Simulation summary

La2RhAu (Amm2); DFT-r2SCAN; plasma frequency 4.10 eV; rms Fermi velocity 5.29 ×10⁵ m/s; resistivity times mean free path 16.0 ×10⁻¹⁶ Ω m²; lowest plasma frequency 3.49 eV; highest plasma frequency 4.38 eV; resistivity times mean free path along best axis 13.8 ×10⁻¹⁶ Ω m²
Al4CuLaGe2 (R-3m, No. 166); DFT-r2SCAN; plasma frequency 3.33 eV; rms Fermi velocity 6.83 ×10⁵ m/s; resistivity times mean free path 31.0 ×10⁻¹⁶ Ω m²; lowest plasma frequency 2.06 eV; highest plasma frequency 3.81 eV; resistivity times mean free path along best axis 23.8 ×10⁻¹⁶ Ω m²
Al3CuPd2 (P-3m1, No. 164); DFT-r2SCAN; plasma frequency 6.86 eV; rms Fermi velocity 11.0 ×10⁵ m/s; resistivity times mean free path 11.8 ×10⁻¹⁶ Ω m²; lowest plasma frequency 5.84 eV; highest plasma frequency 7.31 eV; resistivity times mean free path along best axis 10.4 ×10⁻¹⁶ Ω m²
PaLiRbTe4 (P21/m, No. 11); r2SCAN+rVV10; plasma frequency 2.07 eV; rms Fermi velocity 5.89 ×10⁵ m/s; resistivity times mean free path 70.1 ×10⁻¹⁶ Ω m²; lowest plasma frequency 0.02 eV; highest plasma frequency 3.58 eV; resistivity times mean free path along best axis 23.4 ×10⁻¹⁶ Ω m²
MgGa6Sn2 (C2/m); DFT-r2SCAN; plasma frequency 7.64 eV; rms Fermi velocity 11.1 ×10⁵ m/s; resistivity times mean free path 9.90 ×10⁻¹⁶ Ω m²; lowest plasma frequency 7.04 eV; highest plasma frequency 8.31 eV; resistivity times mean free path along best axis 8.65 ×10⁻¹⁶ Ω m²
YMgRhIn3 (Pmma); DFT-r2SCAN; plasma frequency 3.80 eV; rms Fermi velocity 6.05 ×10⁵ m/s; resistivity times mean free path 21.6 ×10⁻¹⁶ Ω m²; lowest plasma frequency 3.61 eV; highest plasma frequency 3.97 eV; resistivity times mean free path along best axis 20.0 ×10⁻¹⁶ Ω m²
ordered Hf0.25Ti0.75N (Pm-3m, No. 221); DFT-r2SCAN; plasma frequency 7.35 eV; rms Fermi velocity 7.18 ×10⁵ m/s; resistivity times mean free path 6.65 ×10⁻¹⁶ Ω m²
InSc6As2Se3 (C2/m, No. 12); DFT-r2SCAN; plasma frequency 3.05 eV; rms Fermi velocity 4.77 ×10⁵ m/s; resistivity times mean free path 26.1 ×10⁻¹⁶ Ω m²; lowest plasma frequency 2.83 eV; highest plasma frequency 3.20 eV; resistivity times mean free path along best axis 23.8 ×10⁻¹⁶ Ω m²
PtNi4Fe3 (Pmma, No. 51); DFT-r2SCAN; plasma frequency 4.82 eV; rms Fermi velocity 4.44 ×10⁵ m/s; resistivity times mean free path 13.4 ×10⁻¹⁶ Ω m²; lowest plasma frequency 4.73 eV; highest plasma frequency 4.98 eV; resistivity times mean free path along best axis 12.1 ×10⁻¹⁶ Ω m²
CoLa3Te (Pnma, No. 62); r2SCAN+rVV10; plasma frequency 1.68 eV; rms Fermi velocity 2.78 ×10⁵ m/s; resistivity times mean free path 50.4 ×10⁻¹⁶ Ω m²; lowest plasma frequency 0.90 eV; highest plasma frequency 2.33 eV; resistivity times mean free path along best axis 28.2 ×10⁻¹⁶ Ω m²
Sn2CoSr (Cmcm, No. 63); DFT-r2SCAN; plasma frequency 2.28 eV; rms Fermi velocity 3.66 ×10⁵ m/s; resistivity times mean free path 37.2 ×10⁻¹⁶ Ω m²; lowest plasma frequency 1.37 eV; highest plasma frequency 2.69 eV; resistivity times mean free path along best axis 27.3 ×10⁻¹⁶ Ω m²
RhLaBa2 (P4/nmm, No. 129); DFT-r2SCAN; plasma frequency 1.95 eV; rms Fermi velocity 3.27 ×10⁵ m/s; resistivity times mean free path 45.2 ×10⁻¹⁶ Ω m²; lowest plasma frequency 1.82 eV; highest plasma frequency 2.01 eV; resistivity times mean free path along best axis 42.8 ×10⁻¹⁶ Ω m²
Au4In3Sb (Pmm2); DFT-r2SCAN; plasma frequency 6.40 eV; rms Fermi velocity 10.3 ×10⁵ m/s; resistivity times mean free path 12.9 ×10⁻¹⁶ Ω m²; lowest plasma frequency 5.25 eV; highest plasma frequency 7.08 eV; resistivity times mean free path along best axis 10.7 ×10⁻¹⁶ Ω m²
Nb2Ta2Ti (C2/m, No. 12); DFT-r2SCAN; plasma frequency 5.75 eV; rms Fermi velocity 3.77 ×10⁵ m/s; resistivity times mean free path 6.22 ×10⁻¹⁶ Ω m²; lowest plasma frequency 5.60 eV; highest plasma frequency 5.98 eV; resistivity times mean free path along best axis 5.98 ×10⁻¹⁶ Ω m²
KCu2SnF8 (P-1); r2SCAN+U; plasma frequency 0.42 eV; rms Fermi velocity 0.58 ×10⁵ m/s; resistivity times mean free path 175 ×10⁻¹⁶ Ω m²; lowest plasma frequency 0.18 eV; highest plasma frequency 0.62 eV; resistivity times mean free path along best axis 88.0 ×10⁻¹⁶ Ω m²
Ru4Tb3Si12 (Cmce, No. 64); DFT-r2SCAN; plasma frequency 1.84 eV; rms Fermi velocity 3.18 ×10⁵ m/s; resistivity times mean free path 49.8 ×10⁻¹⁶ Ω m²; lowest plasma frequency 1.78 eV; highest plasma frequency 1.88 eV; resistivity times mean free path along best axis 47.9 ×10⁻¹⁶ Ω m²
AuRh2La2Si3 (Amm2, No. 38); DFT-r2SCAN; plasma frequency 3.24 eV; rms Fermi velocity 3.81 ×10⁵ m/s; resistivity times mean free path 20.5 ×10⁻¹⁶ Ω m²; lowest plasma frequency 2.82 eV; highest plasma frequency 3.72 eV; resistivity times mean free path along best axis 19.9 ×10⁻¹⁶ Ω m²
CeSr2I6 (C2/m, No. 12); r2SCAN+rVV10; plasma frequency 0.47 eV; rms Fermi velocity 0.86 ×10⁵ m/s; resistivity times mean free path 251 ×10⁻¹⁶ Ω m²; lowest plasma frequency 0.23 eV; highest plasma frequency 0.66 eV; resistivity times mean free path along best axis 129 ×10⁻¹⁶ Ω m²
Ti2CuGa3 (Cm); DFT-r2SCAN; plasma frequency 2.52 eV; rms Fermi velocity 3.32 ×10⁵ m/s; resistivity times mean free path 27.4 ×10⁻¹⁶ Ω m²; lowest plasma frequency 1.87 eV; highest plasma frequency 3.46 eV; resistivity times mean free path along best axis 15.5 ×10⁻¹⁶ Ω m²
Sn4AlAu3Ba2 (P-4m2, No. 115); DFT-r2SCAN; plasma frequency 4.11 eV; rms Fermi velocity 6.58 ×10⁵ m/s; resistivity times mean free path 21.0 ×10⁻¹⁶ Ω m²; lowest plasma frequency 2.58 eV; highest plasma frequency 4.69 eV; resistivity times mean free path along best axis 16.5 ×10⁻¹⁶ Ω m²
NiHfSi3 (Cmmm, No. 65); DFT-r2SCAN; plasma frequency 3.45 eV; rms Fermi velocity 6.25 ×10⁵ m/s; resistivity times mean free path 27.4 ×10⁻¹⁶ Ω m²; lowest plasma frequency 2.31 eV; highest plasma frequency 4.01 eV; resistivity times mean free path along best axis 20.5 ×10⁻¹⁶ Ω m²
Ni2BaGe2 (I4/mmm, No. 139); DFT-r2SCAN; plasma frequency 4.56 eV; rms Fermi velocity 5.62 ×10⁵ m/s; resistivity times mean free path 13.8 ×10⁻¹⁶ Ω m²; lowest plasma frequency 3.24 eV; highest plasma frequency 5.10 eV; resistivity times mean free path along best axis 10.9 ×10⁻¹⁶ Ω m²
YCeTe6 (Amm2, No. 38); r2SCAN+rVV10; plasma frequency 5.33 eV; rms Fermi velocity 9.49 ×10⁵ m/s; resistivity times mean free path 21.3 ×10⁻¹⁶ Ω m²; lowest plasma frequency 0.46 eV; highest plasma frequency 6.56 eV; resistivity times mean free path along best axis 14.1 ×10⁻¹⁶ Ω m²
Co2Fe8Ge (C2/m, No. 12); DFT-r2SCAN; plasma frequency 4.67 eV; rms Fermi velocity 4.54 ×10⁵ m/s; resistivity times mean free path 13.4 ×10⁻¹⁶ Ω m²; lowest plasma frequency 4.59 eV; highest plasma frequency 4.78 eV; resistivity times mean free path along best axis 12.4 ×10⁻¹⁶ Ω m²